Ti₅NbZn₂ in No. 139 by DFT-r2SCAN -> magnetic moment per atom 0.4 μ_B/atom
Ni₃Pd₃Cd₂ in No. 187, (1,1) superlattice by DFT-r2SCAN -> magnetic moment per atom 0.3 μ_B/atom
TaNb₈, slab model of the (100) surface, about 10 Å thick, with chromium in place of the outermost niobium by DFT-HSE06 -> magnetic moment per atom 0.9 μ_B/atom
CuHTe in No. 198 by r2SCAN+rVV10 -> magnetic moment per atom 0.0 μ_B/atom